Calculations on SrCaNi4Ge2 (space group P-6m2) with r²SCAN yield a shear modulus of 38.1 GPa, a Young's modulus of 98.9 GPa, a Poisson ratio of 0.30, a density of 5.78 g/cm³, a hydrostatic bulk modulus of 76.2 GPa and a universal anisotropy index of 2.6.
Calculations on Ba3ScPt2Zn2O3 (space group P4/mmm, No. 123) with r²SCAN yield a shear modulus of 33 GPa and a Young's modulus of 86 GPa.